When orthorhombic CoPSc$_2$ (space group Amm2, orthorhombic) is calculated with DFT-r2SCAN, the density ρ is 4.46 g/cm³, the energy relative to competing phases is 36 meV/atom, the E$_{coh}$ per atom is 4.99 eV/atom and the total density of states (TDOS) at E$_F$ is 0.44 per eV per atom.
When C7H6FNO (space group P21/c) is calculated with r2SCAN+rVV10, the 2p orbital population per C atom (occupied states) is 2.7, the occupied C 2p band center relative to the valence band maximum is -4.49 eV, the 1s orbital population per H atom (occupied states) is 0.6, the occupied H 1s band center relative to the valence band maximum is -5.95 eV, the 2p orbital population per O atom (occupied states) is 4.7 and the occupied O 2p band center relative to the valence band maximum is -2.51 eV.
We ran r2SCAN+rVV10 on orthorhombic LiNp$_2$RbSe$_4$ (space group Cmcm, orthorhombic) and found that its effective electron mass in the a direction is 0.067 m₀ and its electron effective mass along b is 0.76 m₀.
When cubic CoRh$_3$ (space group Pm$\bar{3}$m, cubic) is calculated with DFT-PBEsol, the current-weighted MFP at 300 K is 5.2 nm and the conductivity spin polarization (σ$_{maj}$ − σ$_{min}$)/(σ$_{maj}$ + σ$_{min}$) is -9 %.
When TlNa2Bi (space group Pmmn) is calculated with DFT-PBEsol, the cell volume per atom is 27.5 A^3/atom.
We ran DFT-HSE06 on substitutional Hf on the Y site next to substitutional Si on the Y site (Hf$_{\mathrm{Y}}$–Si$_{\mathrm{Y}}$) in C-type O$_3$Y$_2$ (remark: shallow levels aren't counted) and found that its highest stable charge state q$_{max}$ is 3 e and its minimum stable charge is -2 e.
We ran DFT-HSE06 on the orthorhombic IrSSb(100) surface (space group Pca2$_1$, orthorhombic) (film 12.1 angstroms in thickness) and found that its calculated min. direct gap is 0.907 eV.
When tetragonal MnRuSi$_2$Y$_2$ (space group P$\bar{4}$m2, tetragonal) is calculated with DFT-r2SCAN, the interband ε$_2$ at 0.5 eV is 31, the interband ε$_2$ at 0.75 eV is 26, the interband ε$_2$ at 1 eV is 25, the interband ε$_2$ at 1.25 eV is 26, the interband ε$_2$ at 1.5 eV is 24 and the interband ε$_2$ at 2 eV is 16.
We ran Boltzmann equation in r2SCAN on triclinic Mo$_2$RuSe$_4$ (space group P$\bar{1}$, triclinic) and found that its ratio of coherence conductivity κ$_c$ to total lattice thermal conductivity κ$_L$ at 300 K (BTE with the r2SCAN functional) is 0.71 %, its highest-to-lowest directional ratio of lattice thermal conductivity κ$_l$ at 300 K obtained by solving the BTE with r2SCAN force constants is 1.22, its 300 K lattice thermal conductivity (LTC) in the lowest-κ direction from r2SCAN Boltzmann transport calculations is 8.24 W/(m·K), its average phonon linewidth-to-frequency ratio at 300 K from the Boltzmann transport equation with r2SCAN is 0.51 % and its directionally averaged lattice contribution to the thermal conductivity at 300 K (DFT, r2SCAN) is 9.22 W/(m·K).
When trigonal F$_6$Hg$_3$Ru (space group P$\bar{3}$1m, trigonal) is calculated with DFT-HSE06, the calculated bandgap energy is 0.00 eV.
We ran DFT-r2SCAN on orthorhombic PdY (space group Cmcm, orthorhombic) and found that its cell volume per atom is 22.3 A^3/atom.
When stannite-type Cu$_2$HgSiTe$_4$ ((110) plane strained biaxially by +1%) is calculated with DFT-PBEsol, the min. optical phonon freq. at Γ (imag. as negative) is 36.11 1/cm.